Calculated properties

Compound; Symmetry; Case; Functional; Result
tetragonal AlB2N2P; I-4m2; -; PBEsol on HSE06 bands + spin-orbit coupling; "direction-averaged μ_e at 300 K 513.2 cm2/V·s; μ_e,ab (300 K) 687.5 cm2/V·s; c-axis electron mobility at 300 K 164.7 cm2/V·s; average in-plane electron mobility at 300 K (strain plane) 687.5 cm2/V·s; electron mobility perpendicular to the strained plane at 300 K 164.7 cm2/V·s; direction-averaged hole drift mobility at 300 K 178.9 cm2/V·s"
triclinic Na2PdBr5; P-1; gap: HSE06, wavelength: 589, thickness: 500; r²SCAN+rVV10 with independent particles and HSE06's gap; IPA optical dielectric constant 8.83
rhombohedral Gd2CCl; R-3m; -; r²SCAN; net magnetic moment μ 3.7 μB per atom
orthorhombic SrVF4; Cmc21; -; r²SCAN+U; calculated E_gap 2.2 eV